Computed values

1. Ti2AlC(0001)/Au(111): r2SCAN+rVV10 work of separation per unit area 4.27 J/m2, smallest cross-interface atomic separation 2.65 Å, contact potential difference (CPD) -0.427 eV
2. GeSb4S7 [P21/m]: r2SCAN + spin-orbit coupling (remark: The undoped crystal's own electrons and holes change the coefficient by 10 μV/K or more up to 10¹⁸ per cm³ at 900 K, and the second set's often at heavier doping and lower temperature too. Those values hang on the gap, and on giving electrons and holes the same relaxation time. r2SCAN usually makes a gap too narrow. HSE06 gives these bands a gap of 1.58 eV) undoped Seebeck coefficient along the best-conducting direction at 600 K -718 μV/K, undoped Seebeck coefficient along the best-conducting direction at 900 K -470 μV/K, thermopower S at 600 K (undoped, direction of second-highest electrical conductivity) 87 μV/K, undoped Seebeck coefficient along the third-best conducting direction at 600 K -315 μV/K
3. Cd2Si2AsP3 [C2]: r2SCAN cell volume per atom 21.9 Å3/atom
4. I-42d CdSnP2(110) on I-42d CuInSe2(110): HSE06 (remark: not checked against measurements) valence-band edge of CdSnP2 above that of CuInSe2 -0.14 eV, conduction-band edge of CdSnP2 above that of CuInSe2 0.33 eV
5. Mg2BaAs2 [I4/mmm]: r2SCAN+rVV10 energy above hull (E_hull) 30 meV per atom, cohesive energy 3.52 eV atom⁻¹, D_calc 4.37 g/cc
6. amorphous Ge34As32Te34: r2SCAN+rVV10 (remark: a learned potential made the glass; this method failed its lab check; its conductivities tend to be low) diffuson thermal conductivity (Allen-Feldman) at 300 K 0.156 W m⁻¹ K⁻¹, α(300 K) 0.116 mm²/s
7. amorphous La2Hf2O7, Y on La's site: HSE06 (remark: this method missed its lab check; a learned potential made the glass; only 3 of 6 sites gave a value) standard deviation of the site distribution of vertical levels for the +1 to 0 transition, referenced to the valence band top 0.16 eV
8. SnCdSeO6 [P312]: LDA formation energy -1.32 eV atom⁻¹
9. SrGeWO6 [P312], at 300 K: r2SCAN cubic anharmonic force as a percentage of the harmonic force at classical thermal displacements 14, Γ_4ph as a percentage of Γ_total for heat-carrying phonons 6, wave-like tunneling share of κL in percent 6
10. glassy O60La20Al20, F_i center, site-averaged, EF − E_VBM = 0, F2 molecules as the reservoir: HSE06 (remark: this method failed its lab check; a learned potential made the glass; the carrier often lies away from the defect) ΔHf of the defect, charge state 0 -2.08 eV
11. Y4SnC2S [P-6m2]: r2SCAN electric field gradient (EFG) Vzz at tin nuclei -40.7 ×10²¹ V/m², Sn-site field-gradient asymmetry parameter 0.00, electric field gradient (EFG) Vzz at carbon nuclei 0.44 ×10²¹ V/m², C-site field-gradient asymmetry parameter 0.00, electric field gradient (EFG) Vzz at sulfur nuclei 1.83 ×10²¹ V/m², S-site field-gradient asymmetry parameter 0.00
12. In2ZnAu9 [P-1]: r2SCAN DOS at the Fermi level (SOC included) 0.26 per eV per atom
13. Rh4RuEu2B4 [Fmmm]: r2SCAN cell volume per atom 13.9 Å3/atom
14. CaBe2Ge2-type Ir2YSi2: r2SCAN rms atomic displacement of yttrium per Cartesian direction at 298 K 0.078 Å, rms atomic displacement of iridium per Cartesian direction at 298 K 0.066 Å, rms atomic displacement of silicon per Cartesian direction at 298 K 0.075 Å
15. Ga2In2AsSbP2 [Pm], 1 GPa: PET-OMAD-S (machine-learned potential) lowest zone-centre optic mode frequency (negative when imaginary) 40.74 cm^-1
16. Mg4TeSe3 [Pm-3m], -2% biaxial strain parallel to (111): HISS lowest zone-centre optic mode frequency (negative when imaginary) 61.95 cm^-1
17. BaSnO3(100)/NaYS2(10-14): r2SCAN+rVV10 with HSE06 band edges valence-band edge of BaSnO3 above that of NaYS2 -1.57 eV, conduction-band edge of BaSnO3 above that of NaYS2 -2.17 eV
18. MgSb2S4 [C2/m], calculated at 300 K: r2SCAN+rVV10 cubic anharmonic force as a percentage of the harmonic force at classical thermal displacements 18, Γ_4ph as a percentage of Γ_total for heat-carrying phonons 6, wave-like tunneling share of κL in percent 5
19. HfSc2O5 [Cmcm]: HSE06 theoretical Eg 6.55 eV
20. glassy (SiO2)0.9(SrO)0.1: r2SCAN+rVV10 (remark: a learned potential made the glass) optical dielectric constant 2.22, static dielectric constant 4.71
21. C13H20Cl2N2Ru [Cc]: r2SCAN+rVV10 average partial charge on nitrogen by Bader partitioning -1.31 e, average partial charge on hydrogen by Bader partitioning 0.08 e, average partial charge on ruthenium by Bader partitioning 1.03 e, average partial charge on carbon by Bader partitioning 0.09 e, average partial charge on chlorine by Bader partitioning -0.62 e
22. Ga5P3As2 [Cm], (010) surface, 3.9 Å film: MACE-MPA-0 (machine-learned potential) surface energy γ 0.60 J/m2
23. PtMgLa2O6 [P21/c]: r2SCAN vibrational free energy at 50 K 61 meV per atom, vibrational free energy at 100 K 59 meV per atom, vibrational free energy at 200 K 48 meV per atom, vibrational free energy at 298 K 30 meV per atom, vibrational free energy at 600 K -62 meV per atom, vibrational free energy at 1000 K -241 meV per atom
24. PuSrBa2O6 [P21/c]: r2SCAN+U minimum plutonium–oxygen bond distance d_min 2.06 Å, minimum strontium–oxygen bond distance d_min 2.46 Å, minimum barium–oxygen bond distance d_min 2.66 Å